First-principles data

When a sheet of NiS2 [P21/c] (4 layers) is calculated with HISS, the surface EA is 3.9 eV. When the (101) surface of Sr5As2OS [P4/mmm] (ending in half a plane of Sr2O over Sr, from the bulk band edges) is calculated with r²SCAN+rVV10, the surface EA is 1.1 eV. When the AgCuGa2Se4(101) surface [I-4, tetragonal] (terminated by Cu over Se, from the bulk band edges) is calculated with r²SCAN, the surface EA is 4.6 eV. When the (110) surface plane of BaCo2V2O8 (barium cobalt vanadate) [I4_1/acd, tetragonal] (terminated by half a plane of Ba2Co2 over 2 O, from the bulk band edges) is calculated with r²SCAN+U, the surface EA is 2.6 eV. When the (10-1) surface of BaSrCa2Te4 [P2/m] (ending in Te over SrCa, from the bulk band edges) is calculated with r²SCAN+rVV10, the surface EA is 2.9 eV. We ran HSE on the (001) surface of Sr(N3)2 [Fddd] (ending in half a plane of N over Sr, from the bulk band edges) and found that its surface EA is 3.2 eV. We ran HSE on the La3GaO6(010) surface [Cmc2_1, orthorhombic] (terminated by 2 O over O, from the bulk band edges) and found that its surface EA is 0.9 eV. We ran r²SCAN on the hexagonal tungsten disilicide(10-10) surface [P6_222, hexagonal] (terminated by half a plane of Si over Si, from the bulk band edges) and found that its surface EA is 4.1 eV. When the (10-11) surface plane of CsMnI3 (cesium manganese iodide) [P6_3/mmc, hexagonal] (terminated by half a plane of I over CsI, from the bulk band edges) is calculated with r²SCAN+U+rVV10, the surface EA is 2.7 eV. When the BaNb2N4(010) surface [Cc, monoclinic] (terminated by N over Nb, from the bulk band edges) is calculated with r²SCAN, the surface EA is 2.2 eV. When the Y2SSeH2(11-20) surface [P-3m1, trigonal] (9.4 Å film) is calculated with optB88-vdW, the surface EA is 3.2 eV. We ran N12 on an ultrathin sheet of CaSn2S5 [Pmmn, orthorhombic] (3 layers) and found that its surface EA is 4.9 eV. We ran HSE on the Ca3SiN3F(021) surface [C2/c, monoclinic] (terminated by half a plane of Ca2N2 over Ca, from the bulk band edges) and found that its surface EA is -0.2 eV. We ran GGA-PBEsol on the (11-20) surface of RbLi2AcBi2 [P-3m1] (4.9 Å film) and found that its surface EA is 2.6 eV. When the Cu2CdGeTe2Se2(001) surface [C2, monoclinic] (terminated by half a plane of Cd over Te, from the bulk band edges) is calculated with HSE, the surface EA is 4.4 eV. We ran r²SCAN+rVV10 on the Tl2Hg3S4(20-1) surface [C2/c, monoclinic] (terminated by Tl over S, Hg, Tl, HgS2 and S, from the bulk band edges) and found that its surface EA is 4.0 eV. We ran r²SCAN+rVV10 on the C12H12CdN12(110) surface [P-1, triclinic] (terminated by H over H and N, from the bulk band edges) and found that its surface EA is 1.9 eV. We ran HSE on the (130) surface of MnTiSb2O8 [Cmmm] (ending in half a plane of Sb over 2 O, from the bulk band edges) and found that its surface EA is 4.2 eV. Experimentally, BaO (Fm-3m) has a surface electron affinity of 0.6 eV (approximate, oxide cathode, photoemission and absorption thresholds). We ran HSE on the (11-20) surface plane of BaO (barium oxide) [P6_3/mmc, hexagonal] (terminated by BaO over BaO, from the bulk band edges) and found that its surface EA is -0.1 eV. We ran HSE on the CaMn2P2(001) surface [I4/mmm, tetragonal] (terminated by half a plane of Ca over P, from the bulk band edges) and found that its surface EA is 1.5 eV. When the Ga3Al2N3P2(11-20) surface [R3m, rhombohedral] (5.1 Å film) is calculated with r²SCAN+SOC, the surface EA is 4.1 eV. We ran r²SCAN+rVV10 on the (10-1) surface of Sn4Se3S [Pm] (ending in Sn over Se and S, from the bulk band edges) and found that its surface EA is 4.1 eV. We ran r²SCAN+rVV10 on the HgZn4STe4(11-20) surface [R3m, rhombohedral] (6.4 Å film) and found that its surface EA is 3.6 eV. When the In5P2AsSb2(100) surface [Imm2, orthorhombic] (4.4 Å film) is calculated with HSE, the surface EA is 3.4 eV.